Bi3Ba6O (space group #36) / r²SCAN+rVV10 / G-modulus: 7 GPa / modulus of elasticity in tension: 19 GPa
AlPt2Mg3La2 (space group #8) / DFT-r2SCAN / G-modulus: 32.5 GPa / modulus of elasticity in tension: 84.3 GPa / Poisson coefficient: 0.30 / calculated density: 7.02 g/cm³ / K: 68.2 GPa / elastic anisotropy (universal index): 0.74
Al2Mo2V5 (space group #2) / DFT-r2SCAN / G-modulus: 60.0 GPa / modulus of elasticity in tension: 160 GPa / Poisson coefficient: 0.34 / calculated density: 6.52 g/cm³ / K: 160 GPa / elastic anisotropy (universal index): 0.54
AlPt2Sr2 (space group #43) / DFT-r2SCAN / G-modulus: 32.4 GPa / modulus of elasticity in tension: 83.9 GPa / Poisson coefficient: 0.30 / calculated density: 8.17 g/cm³ / K: 67.8 GPa / elastic anisotropy (universal index): 0.16
Ba4Sb2O (space group P21/m) / r²SCAN+rVV10 / G-modulus: 14.8 GPa / modulus of elasticity in tension: 36.9 GPa / Poisson coefficient: 0.24 / calculated density: 5.10 g/cm³ / K: 21.7 GPa / elastic anisotropy (universal index): 2.1
RbB3O5 (space group P212121) / DFT-r2SCAN / G-modulus: 21.0 GPa / modulus of elasticity in tension: 50.3 GPa / Poisson coefficient: 0.20 / calculated density: 2.86 g/cm³ / K: 20.3 GPa / elastic anisotropy (universal index): 2.6
perovskite strontium tin oxide (space group #62) / DFT-r2SCAN / G-modulus: 85.6 GPa / modulus of elasticity in tension: 218 GPa / Poisson coefficient: 0.28 / calculated density: 6.37 g/cm³ / K: 162 GPa / elastic anisotropy (universal index): 0.04; vs experiment: density = 6.56 g/cm³ (orthorhombic, powder, X-ray density)
Ca3Mg2Pt3In (space group Amm2) / DFT-r2SCAN / G-modulus: 31.2 GPa / modulus of elasticity in tension: 81.9 GPa / Poisson coefficient: 0.31 / calculated density: 7.34 g/cm³ / K: 72.5 GPa / elastic anisotropy (universal index): 0.39
MnHoGe (space group #62) / DFT-r2SCAN / G-modulus: 53.4 GPa / modulus of elasticity in tension: 132 GPa / Poisson coefficient: 0.24 / calculated density: 8.30 g/cm³ / K: 83.5 GPa / elastic anisotropy (universal index): 0.61
RuBi2O5 (space group #14) / DFT-r2SCAN / G-modulus: 31.7 GPa / modulus of elasticity in tension: 83.4 GPa / Poisson coefficient: 0.31 / calculated density: 8.44 g/cm³ / K: 73.6 GPa / elastic anisotropy (universal index): 0.97
Sc10As3Se3 (space group P-62m) / DFT-r2SCAN / G-modulus: 53.8 GPa / modulus of elasticity in tension: 135 GPa / Poisson coefficient: 0.25 / calculated density: 4.90 g/cm³ / K: 90.7 GPa / elastic anisotropy (universal index): 0.14
SrGa2 (strontium digallide) (space group #191) / DFT-r2SCAN / G-modulus: 36.8 GPa / modulus of elasticity in tension: 87.8 GPa / Poisson coefficient: 0.19 / calculated density: 4.90 g/cm³ / K: 46.5 GPa / elastic anisotropy (universal index): 0.31
Rh4Co5Zr (space group #83) / DFT-r2SCAN / G-modulus: 82 GPa / modulus of elasticity in tension: 217 GPa
K2Hf2O5 (space group Pnna) / DFT-r2SCAN / G-modulus: 47.4 GPa / modulus of elasticity in tension: 122 GPa / Poisson coefficient: 0.29 / calculated density: 6.33 g/cm³ / K: 90.9 GPa / elastic anisotropy (universal index): 0.42
PtNi2Hf (space group #123) / DFT-r2SCAN / G-modulus: 103 GPa / modulus of elasticity in tension: 266 GPa
CuSr2O2I2 (space group #139) / r²SCAN+rVV10 / G-modulus: 24.8 GPa / modulus of elasticity in tension: 60.8 GPa / Poisson coefficient: 0.22 / calculated density: 5.44 g/cm³ / K: 27.5 GPa / elastic anisotropy (universal index): 2.8